Within r2SCAN+D3, 3R-ZrCl2 is found to have a magnetic moment per formula unit of 0.00 μB.